Calculations on Cs2Be2(SO4)3 in Cm with DD-r2SCANH with spin-orbit coupling yield an excess of the least direct gap over the band gap by DD-r2SCANH of 0.01 eV. Calculations on Hf2IrSi2 in P4/mbm with PBEsol yield a net magnetic moment of 0.00 μB/atom. Calculations on TaNbC in P-3m1 (2 + 2 superlattice) with PBEsol yield a bulk modulus of 253 GPa. Calculations on Cr3F7 in Cmmm with r2SCAN+U yield a largest atomic moment of 2.88 μB, a magnetisation of 0.00 T and a lead of parallel spins over the best other order of -119 meV per magnetic atom. Calculations on TlGaSb2O8 in Imm2 with r2SCAN+rVV10 yield a net magnetic moment of 0.00 μB/atom. Calculations on ordered Hf0.5Zr0.5Br4 in P2 with MACE-MPA-0+D3(BJ) (machine-learned potential) yield a bulk modulus of 11 GPa. Calculations on LiBe2AlS4 in Pc with PBE yield a formation energy of -1.15 eV/atom. With linear response in PBEsol, we obtain for Ti2AlN in P6_3/mmc an electron-phonon coupling λ of 0.27. Calculations on ICl3 in P-1 with rev-vdW-DF2 yield a density of 3.22 g/cm³ and an energy above competing phases of -75 meV/atom. When ICl3 (P-1) is measured, the density is 3177 kg/m³ (288 K). Calculations on AgCuAl2 in P2/m with EAM (force field) (remark: doubtful: it relaxed to a cell whose proportions differ from the given one's by over 8%) yield a shear modulus (Hill average) of 39.60 GPa, a Young's modulus (Hill average) of 107.1 GPa, a Poisson's ratio (Hill average) of 0.352, a longitudinal speed of sound in a polycrystal of 5.385 km/s, a transverse speed of sound in a polycrystal of 2.570 km/s and an elastic Debye temperature of 344.4 K. Calculations on a sheet of HfSn4S10 in C2/m (1 layer) with MACE-MPA-0+D3(BJ) (machine-learned potential) yield a cleavage energy of 0.39 J/m2. Calculations on MoAl5 in P6_322 with LDA yield a formation energy of -0.25 eV/atom.